First-principles data

r2SCAN+rVV10 run on triclinic C18H10Cl2 (P-1, no. 2) finished: energy separation between the two highest valence bands = 0.00 eV
DFT (r2SCAN) run on monoclinic TlC3ON3 (C2/c, no. 15) finished: energy separation between the two highest valence bands = 0.34 eV
DFT (r2SCAN) run on trigonal ordered Cs1.5Na0.5CO3 (P-3m1, no. 164) finished: energy separation between the two highest valence bands = 0.04 eV
DFT (r2SCAN) run on monoclinic NaTm(SO4)2 (P21/m, no. 11) finished: energy separation between the two highest valence bands = 0.00 eV
DFT (r2SCAN) run on Pr6N3S4Cl (Pnma) finished: energy separation between the two highest valence bands = 0.00 eV
r2SCAN+rVV10 run on orthorhombic ZrSe2Cl12 (Fdd2, no. 43) finished: energy separation between the two highest valence bands = 0.00 eV
DFT (r2SCAN) run on SrIr4Ga2Ge4 (I-42m) finished: energy separation between the two highest valence bands = 0.66 eV
r2SCAN+rVV10 run on KSrLaBr6 (P-31c) finished: energy separation between the two highest valence bands = 0.00 eV
r2SCAN+rVV10 run on cubic (NH4)2PtBr6 (Fm-3m, no. 225) finished: energy separation between the two highest valence bands = 0.00 eV
r2SCAN+rVV10 run on trigonal Pb2Bi2Se5 (P-3m1, no. 164) finished: energy separation between the two highest valence bands = 0.27 eV
r2SCAN+rVV10 run on triclinic C10H5IO3 (P-1, no. 2) finished: energy separation between the two highest valence bands = 0.35 eV
DFT (r2SCAN) run on monoclinic Na4MnN3 (C2/c, no. 15) finished: energy separation between the two highest valence bands = 0.11 eV
DFT (r2SCAN) run on cubic LiSr2IO6 (Fm-3m, no. 225) finished: energy separation between the two highest valence bands = 0.00 eV
r2SCAN+rVV10 run on monoclinic C4H6HgN8S2 (P21/c, no. 14) finished: energy separation between the two highest valence bands = 0.10 eV
DFT (r2SCAN) run on KAlSi3O8 (P-1) finished: energy separation between the two highest valence bands = 0.05 eV
DFT (r2SCAN) run on rhombohedral Ba2Ca(BO3)2 (R-3m, no. 166) finished: energy separation between the two highest valence bands = 0.12 eV